[r2SCAN+rVV10] amorphous As48Sb14Se38 (remark: a learned potential made the glass): vibrational entropy at 300 K = 5.02 k_B per atom, zero-point energy = 25.6 meV per atom
[r2SCAN+rVV10] amorphous SnGaInOx (Sn:Ga:In = 34:33:33) (remark: a learned potential made the glass): vibrational entropy at 300 K = 2.44 k_B per atom, zero-point energy = 67.0 meV per atom